First-principles data

r²SCAN predicts that NbMoGaC (space group P63mc) has a principal EFG component Vzz at the Nb site of 3.73 ×10²¹ V/m², an asymmetry parameter of the electric field gradient at Nb of 0.00, a Nb NQCC (absolute value) of 28.9 MHz, a highest Nb NQR frequency of 4.82 MHz, a principal EFG component Vzz at the Mo site of -0.60 ×10²¹ V/m² and an asymmetry parameter of the electric field gradient at Mo of 0.00.
r2SCAN+rVV10 with HSE06 band edges predicts that SnSe(010) [Cmcm] on top of KLaS2(10-14) [R-3m] has a valence-band edge of SnSe above that of KLaS2 of 1.86 eV and a conduction-band edge of SnSe above that of KLaS2 of -1.09 eV.
r2SCAN shifted to the HSE06 gap gives PbPtO2 (space group Imma, #74) a refractive index for 589 nm light polarised parallel to the a-axis of 2.97, a refractive index along the b axis at 589 nm of 3.29 and a refractive index along the c axis at 589 nm of 3.50.
r²SCAN gives CaPtIn3 (space group I4mm) a n(Pt 5d) per atom summed over filled states of 9.2, a Pt 5d-band center vs. EF (occupied states) of -3.11 eV, a n(In 5s) per atom summed over filled states of 1.2, an In 5s-band center vs. EF (occupied states) of -5.62 eV, a n(In 5p) per atom summed over filled states of 2.2 and an In 5p-band center vs. EF (occupied states) of -3.05 eV.
r²SCAN gives Mn4GaGeC2 (space group P-6m2, #187) a product of resistivity and electron mean free path along the least favourable axis of 40.1 ×10⁻¹⁶ Ω m² and a spin polarisation of the current of 55 %.
r2SCAN+rVV10 predicts that C4H7LiO2 (space group P21/c) has a formation energy per atom of -0.6 eV/atom.
r²SCAN predicts that MgTeO4 (space group Pbcn, #60) has a κph,a (300 K, r2SCAN BTE) of 7.17 W/m-K, a lattice thermal conductivity along the b axis at 300 K (BTE, r2SCAN) of 6.41 W/m-K, a κL along c at 300 K (r2SCAN-BTE) of 10.30 W/m-K, a phonon mean free path at 50% cumulative lattice thermal conductivity at 300 K (BTE, r2SCAN) of 47.2 nm, an isotropic average of the lattice thermal conductivity tensor at 300 K without isotopic disorder (phonon Boltzmann equation, r2SCAN meta-GGA) of 8.11 W/m-K and a 4ph scattering rate Γ_4ph normalised by the total rate for heat-carrying modes at 300 K (BTE with r2SCAN force constants) of 2.9 %.
LAK predicts that Au substituting for Ru in ScRuAl5 (space group P4/mmm) (1 in 4) (remark: doubtful: it includes the strain energy of another functional's geometry) has a ΔE_sub of 1.2 eV.
r²SCAN predicts that LaCoRuGe2 (space group I-4m2, #119) (remark: metallic, and in good metals electrons carry most of the heat) has a Pugh's ductility index (B/G) of 1.70, a longitudinal speed of sound of 5.12 km s⁻¹, a speed of sound (transverse waves) of 2.94 km s⁻¹, an average elastic wave velocity vm of 3.26 km s⁻¹, a characteristic Debye temperature Θ of 371 K and a κ_min of 0.89 W/m-K.
r²SCAN gives Mg8Au2Al (space group Imm2) a principal EFG component Vzz at the Al site of 0.66 ×10²¹ V/m², an asymmetry parameter of the electric field gradient at Al of 0.81, an Al NQCC (absolute value) of 2.35 MHz and a highest Al NQR frequency of 0.642 MHz.
Measurements on SrCrO4 (P21/c) find a band gap of 2.44 eV. HSE06 predicts that SrCrO4 (space group Pnma, #62) has a calculated band gap of 4.1 eV.
LDA predicts that In3BN4 (space group P-43m, #215) has a lowest Γ-point phonon frequency excluding acoustic modes (imaginary reported as negative) of 123.6 cm^-1.
r²SCAN gives Ag5Zn2Sn (space group I4/mmm, #139) a wavelength of the reflectance dip of 450 nm and a reflectivity at the bottom of the spectral dip of 66 %.
r2SCAN+rVV10 with HSE06 band edges gives N vacancy in C17H16N2 (space group P-1) (site 2i at 0.17 0.87 0.19) a ZPL (h⁺ capture at q = -1) of 3.06 eV, a dFC (hole capture, initial charge state -1) of 0.20 eV, a mean phonon energy of the q → q + 1 hole-capture transition with q = -1 of 123 meV, a classical barrier ΔEb for non-radiative hole capture in the -1 charge state of 10.06 eV, an Eem (radiative h⁺ capture, initial charge -1) of 2.86 eV and a free-to-bound emission linewidth at 300 K (hole capture in charge state -1) of 0.38 eV.
optB88-vdW gives Cu8In3Sn (space group R3m, #160) (remark: doubtful: it includes the strain energy of another functional's geometry) a formation energy per atom of 0.0 eV/atom.
r²SCAN gives SrZn2Ga5 (space group Immm, #71) a formation energy per atom of -0.2 eV/atom.
r²SCAN gives ThAu2 (space group P6/mmm) a nearest-neighbour spacing d(Au–Au) of 2.76 angstrom and a nearest-neighbour bond length d(Th–Au) of 3.25 angstrom.
r²SCAN gives Pd3Al (space group Pm-3m) a density of 9.908 g/cm³, a mean nearest-neighbor separation of 2.738 angstrom, a lattice constant a of 3.872 angstrom and an Al-site bond length averaged over the 12 nearest neighbours of 2.738 angstrom.
r²SCAN predicts that TmTaGe (space group P4/nmm, #129) has a compression modulus of 120 GPa.
GAM predicts that BaTa2O6 (space group P-31m, #162) has a ⟨ε∞⟩ of 3.935, a zero-frequency electronic refractive index (directional average) of 1.984 and a birefringence (ne − no) of -0.274.
r2SCAN+rVV10 with HSE06 band edges gives Sr4P2O(001) [I4/mmm] on top of ScTaO4(11-1) [P2/c] a valence-band edge of Sr4P2O above that of ScTaO4 of 3.80 eV and a conduction-band edge of Sr4P2O above that of ScTaO4 of -0.09 eV.
r²SCAN predicts that TbErAg2S4 (space group Cmm2, #35) has a hole eff. mass (c direction) of 0.71 mₑ, an effective mass of holes in the b direction of 0.71 mₑ and a hole eff. mass (a direction) of 0.72 mₑ.
r²SCAN gives Am2BrF4 (space group R-3m) a nearest-neighbour bond length d(Am–F) of 2.40 angstrom and a nearest-neighbour bond length d(Br–F) of 3.28 angstrom.
Boltzmann equation in the hybrid HSE06 predicts that MnPd3O6 (space group Cmmm) (temperature: 300) has a mode-averaged relative phonon linewidth ⟨Γ/ω⟩ (HSE06 + BTE, 300 K) of 0.89 % and a relative coherence contribution to the lattice thermal conductivity at 300 K (BTE, HSE06) of 0.98 %.
r²SCAN predicts that AuZn5 (space group P-62m, #189) (at 5 GPa) has a volume of 14 Å³ per atom.
r2SCAN+rVV10 gives I4/mmm NbPd3(001) on I-42m Cu2CdGeSe4(001) a shortest interatomic distance across the interface of 2.55 angstrom and a dipole potential step across the interface of -0.22 eV.
r²SCAN predicts that ScNiZn (space group Imma, #74) has a density of 6.274 g/cm³, a mean nearest-neighbor separation of 2.626 angstrom, a lattice constant a of 5.021 angstrom, a b-axis length of 5.097 angstrom, a length of lattice vector c of 6.992 angstrom and a mean Ni–neighbor distance (12 nearest neighbors) of 2.725 angstrom.
r²SCAN predicts that ScPaTi2O8 (space group I-4, #82) has an E_hull of 39 meV atom⁻¹, a cohesion energy of 7.12 eV/atom, a density of 6.14 g/cm³ and a DFT+SOC formation energy of -3.584 eV/atom.
r²SCAN predicts that neutral V_W in ordered W0.25Mo0.75 (space group R-3m, #166) (μ_W at the W-rich limit) has a ΔEf of 3.3 eV.
r2SCAN+rVV10 with HSE06 band edges gives V_Y in YAuS2 (space group R-3m, #166) (Δμ at the growth limit of lowest defect ΔHf) (remark: further charges may be stable) an energy of formation for net charge +3 with the electron chemical potential at the VBM of 2.98 eV, an energy of formation for net charge +2 with the electron chemical potential at the VBM of 3.10 eV, an energy of formation for net charge +1 with the electron chemical potential at the VBM of 2.45 eV, an energy of formation for net charge 0 with the electron chemical potential at the VBM of 3.36 eV, an energy of formation for net charge -1 with the electron chemical potential at the VBM of 4.29 eV and an energy of formation for net charge -2 with the electron chemical potential at the VBM of 5.08 eV.
r²SCAN gives Pt8Ge2B (space group C2/m, #12) an imaginary part of the dielectric constant due to interband transitions at 0.5 eV of 84, an imaginary part of the dielectric constant due to interband transitions at 0.75 eV of 63, an imaginary part of the dielectric constant due to interband transitions at 1 eV of 53, an imaginary part of the dielectric constant due to interband transitions at 1.25 eV of 36, an imaginary part of the dielectric constant due to interband transitions at 1.5 eV of 29 and an imaginary part of the dielectric constant due to interband transitions at 2 eV of 21.
r2SCAN+rVV10 predicts that KScP2S6 (space group Fdd2, #43) has an E_hull of 0.0 meV atom⁻¹, a cohesion energy of 4.11 eV/atom and a density of 2.06 g/cm³.